With r²SCAN+rVV10, we obtain for (CH3NH3)2NaRuCl6 (C2/m) a valence band effective density of states N_v at 300 K of 2.1e+20 per cm³, a separation of the two highest valence bands in the VBM spin channel of 0.00 eV and an energy spacing ΔE between the α- and β-spin valence-band tops of 0.34 eV. With r²SCAN+rVV10, we obtain for CoRuPd2Si2 (P-4m2) an atomic volume of 13 Å³/atom. With PBEsol, we obtain for Ti4Hg2N (Fd-3m) an atomic volume of 15 Å³/atom. Calculations on HfMn3 (P3m1) with r2SCAN (remark: metallic, and in good metals electrons carry most of the heat) yield a Pugh's ductility index (B/G) of 0.99, a longitudinal elastic wave velocity (v_l) of 4.60 km/s, a shear-wave speed c_s of 3.01 km/s, an average sound velocity of 3.30 km/s, a Debye characteristic temperature of 394 K and a κ_min of 0.95 W/(m K). Calculations on the (001) FeNiAl2 surface (P4/mmm) (outermost layer a half-occupied layer of Al, subsurface FeNi) with r2SCAN yield a γ_surf of 2.5 J m⁻². Calculations on BaZn2GaSi (I4mm) with PBEsol yield an atomic volume of 20 Å³/atom. Calculations on C15H14N2O6 (P-1) with r²SCAN+rVV10 yield a hole mass along an axis tilted 12° from [1−10] of 4.3 m_e, a valence-band hole effective mass at an angle of 19° to a of 9.7 m_e and an effective mass of holes at 7° to the ab-plane normal of 43 m_e. Calculations on LiNdTiO4 (P4/nmm) with r2SCAN yield a mean LO phonon frequency ω_LO of 77 meV.